glassy hafnium scandium zirconium aluminum oxide (Hf0.36Sc0.26Zr0.23Al0.15O1.795) was studied in r2SCAN+rVV10 (remark: a learned potential made the glass; this method failed its lab check; its conductivities tend to be low), where its κAF(300 K) equals 0.966 W/m-K and its 300 K thermal diffusivity equals 0.377 mm²/s.